DFT results

Q: What does r2SCAN meta-GGA give for Cs2CaH2F2 (I4/mmm, tetragonal) (pressurized to 1 GPa)?
A: The lattice constant a is 4.495 Å, the lattice constant c is 15.08 Å, the density is 3.770 g/cm³, the mean distance to the nearest neighbour is 2.487 Å, the shortest distance from Ca to its first shell of neighbours is 2.248 Å and the longest distance from Ca to its first shell of neighbours is 2.281 Å.

Task: estimate the r2SCAN meta-GGA result for a Se(O) center in bismuth oxytelluride (I4/mmm, tetragonal) (1 of 10 replaced).
Answer: lattice constant a 4.095 Å, lattice constant c 13.02 Å, mean distance from the doped site to its 4 nearest neighbours 2.787 Å and change in volume per atom 7.341 %

Task: estimate the HSE06+D3 result for In4TeSeS2 (P1, triclinic) (Cm configuration, 30% heteroatomic pairs).
Answer: lattice constant a 4.027 Å, lattice constant b 6.961 Å, lattice constant c 8.924 Å, density 5.017 g/cm³ and mean distance to the nearest neighbour 2.608 Å

Task: estimate the HSE06 hybrid DFT result for AgZnNbO4 (I-4, tetragonal).
Answer: lattice constant a 5.224 Å, lattice constant c 8.684 Å, density 4.626 g/cm³, mean distance to the nearest neighbour 1.938 Å, shortest distance from Ag to its first shell of neighbours 2.399 Å and longest distance from Ag to its first shell of neighbours 2.399 Å